At the PBEsol+DMFT level, ZrFe4SiGe (No. 65) shows an electronic specific heat coefficient of 44.534 mJ/(mol K²).
According to PBEsol+DMFT, RuBi2O6 (C2/m) (-1.6% biaxial strain in the (100) plane) has an electronic specific heat coefficient of 5.760 mJ/(mol K²).